DFT results

At the PBEsol level, HgZn3S2Te2 (R3m, no. 160) shows a lowest optical phonon frequency at Γ (imaginary shown as negative) of 18.71 1/cm.

At the r²SCAN level, RhZn13 (C2/m) shows a density of states at the Fermi energy of 0.20 per eV per atom.

According to r²SCAN, Mg2Pd4SnSb (R-3m, no. 166) has a highest-frequency Sb NQR line of 5.79 MHz.

According to r²SCAN, Mg7Zn2Ga2 (C2/m, no. 12) has a resistivity–mean free path product along the worst axis of 15.8 ×10⁻¹⁶ Ω m².

According to r²SCAN+rVV10 and r²SCAN, Ba2Sr2P2O (I4/mmm, no. 139) has a band center of the strongest IR absorption of 129 1/cm, a maximum IR mode intensity of 1963 km/mol, a sum of IR intensities of 4658 km/mol and a highest polar longitudinal optical phonon frequency of 387 1/cm.

At the r²SCAN level, SrCa2Ag2Ge2 (R-3m) shows a V/N of 25.4 Å^3/atom.

At the r²SCAN shifted to the HSE06 gap level, Ba2Sn(OH)8 (P21/c, no. 14) shows a n(0) of 1.65, an ion-clamped dielectric constant of 2.73, a refractive index at 589 nm of 1.67, an optical anisotropy Δn in the long-wavelength limit of 0.014, a birefringence (λ = 589 nm) of 0.014 and an Abbe number of 58.

At the r²SCAN level, Ni4Rh (I4/mmm, no. 139) (remark: metallic, and in good metals electrons carry most of the heat) shows a K/G of 2.03, a speed of longitudinal sound waves of 6.13 km/s, a transverse elastic wave velocity v_t of 3.34 km/s, an average speed of sound of 3.73 km/s, a Debye temp. of 494 K and a minimum lattice contribution to the thermal conductivity of 1.4 W m-1 K-1.

According to r²SCAN+rVV10, the Ba3As4 (111) surface (Fdd2, no. 43) has a surface energy γ of 0.57 J/m2.

At the HSE06 level, Zr6AlGa2C3 (C2/m, no. 12) shows a V/N of 16.9 Å^3/atom.

According to r²SCAN, TaV3Mn4 (Pmmm, no. 47) has a resistivity–mean free path product along the worst axis of 13.0 ×10⁻¹⁶ Ω m² and a charge-current spin polarization P_j of 16 %.

At the r²SCAN+rVV10 level, C16H19BrN2O (P-1, no. 2) shows a CBM effective mass of 8.60 mₑ.

At the r²SCAN level, CmCuZnAs2 (P3m1, no. 156) shows a Cu–As nearest-neighbor distance of 2.48 angstrom, a Zn–As nearest-neighbor distance of 2.48 angstrom and a d_NN(Cm–As) of 2.90 angstrom.

At the r²SCAN level, PaHg (P-6m2, no. 187) shows a theoretical band gap E_g of 0.00 eV.

According to HSE06 + SOC, holes in HfZrTiPd4As4 (Pm, no. 6) has a Seebeck coefficient (1e+18 cm⁻³ doping, 600 K) of 6 μV K⁻¹, a Seebeck coefficient (1e+19 cm⁻³ doping, 600 K) of 7 μV K⁻¹, a Seebeck coefficient (1e+20 cm⁻³ doping, 600 K) of 14 μV K⁻¹ and a Seebeck coefficient (1e+21 cm⁻³ doping, 600 K) of 43 μV K⁻¹.

At the r²SCAN level, NbCrMnGa (F-43m, no. 216) shows a real part of the dielectric function at 633 nm of 23 and an ε_2 at 633 nm of 25.

At the r²SCAN+rVV10 level, the BiInO4 (111) surface (P2/c, no. 13) shows a surface energy γ of 1.17 J/m2.

At the r²SCAN level, Ti5Ir6Al (Immm, no. 71) shows an Ir–Al nearest-neighbor distance of 2.59 angstrom and a Ti–Ir nearest-neighbor distance of 2.63 angstrom.

According to r²SCAN+U, NiPt12O16 (P-1, no. 2) has a V/N of 12.2 Å^3/atom.

At the r²SCAN with HSE06 band edges level, a vacancy on the oxygen sublattice (V(O)) in Ag3NSeO3 (R3c, no. 161) (in equilibrium with the host's decomposition products) (remark: further charges may be stable) shows a formation energy at the VBM for charge state 0 of -0.05 eV.

According to r²SCAN, Ni2N (P42/mnm, no. 136) has a formation enthalpy of 0.18 eV/atom.

At the AM05 level, TaNb2Ru6Pt3 (C2/m, no. 12) shows an electronic density of states near the Fermi level (within about 0.4 eV) of 0.755 states/eV per atom.

According to r²SCAN+rVV10, hexagonal Ru2B3 (10-10) on a zircon-type HfSiO4 (100) substrate has a shortest interfacial contact distance of 1.45 angstrom and a dipole-induced potential shift at the interface of 0.64 eV.

According to r²SCAN, the Ba2SmOsO6 (100) surface (Fm-3m, no. 225) (SmOsO4-terminated, with O beneath, from the bulk band edges) (remark: 4f levels left out) has an E_vac − E_VBM of 3.62 eV.

According to r²SCAN+rVV10, Mg2HgZnSe4 (I-42m) has a magnitude of the Zn quadrupole coupling constant of 1.86 MHz, a highest-frequency Zn NQR line of 0.557 MHz, an electric field gradient (EFG) V_zz at selenium nuclei of 12.0 ×10²¹ V/m² and an electric field gradient asymmetry η at the selenium nucleus of 0.78.

At the PBEsol level, Ti5Fe (P4/mmm, no. 123) shows a formation enthalpy of -0.12 eV/atom.

At the r²SCAN+U+rVV10 level, CaCu3O4 (P4/mmm, no. 123) shows a formation enthalpy of -1.38 eV/atom.

According to r²SCAN+rVV10, Ac(NO3)(OH)2 (P21) has a slope of E_g versus pressure of -121 meV/GPa, a theoretical volume deformation potential of the band gap a_V of 4.21 eV, a theoretical change in the smallest direct energy gap per unit volumetric strain of 4.51 eV and a K of 34.9 GPa.

According to r²SCAN with HSE06 band edges, a substitutional magnesium impurity at the aluminum site (Mg(Al)) in Ga2AlN3 (Imm2, no. 44) (remark: further charges may be stable) has an E(0/-) - E_VBM of 0.79 eV and an E_CBM - E(0/-) of 2.98 eV.

According to r²SCAN, CuP2 (P21/c, no. 14) has a mass per unit volume of 4.35 g cm⁻³, a ΔE vs. competing phases of -23 meV per atom and an E_coh per atom of 3.72 eV/atom. Experimentally, it has a density of 4.2 g/cm³ (CuP2 type, 298 K).

At the PET-OMAD-S (machine-learned potential) level, YRhTe (F-43m, no. 216) shows a V/N of 22.3 Å^3/atom.

According to r²SCAN, V6Cr5Fe (Immm, no. 71) has a 3d-projected electron count per V site in the occupied bands of 3.9, an occupied V 3d band centre relative to E_F of -1.66 eV, a 3d-projected electron count per Cr site in the occupied bands of 5.2, an occupied Cr 3d band centre relative to E_F of -1.63 eV, a 3d-projected electron count per Fe site in the occupied bands of 6.8 and an occupied Fe 3d band centre relative to E_F of -2.45 eV.